Simulation summary

Within DFT-r2SCAN, YMnGa2 (Cmcm) is found to have a site moments (Y) of -0.12 μB, a site moments (Mn) of 3.72 μB and a site moments (Ga) of -0.06 μB.

Within DFT-r2SCAN, thallium barium protactinium fluoride (Tl$_{2}$BaPaF$_{8}$) (#119) is found to have a site moments (Pa) of 0.83 μB.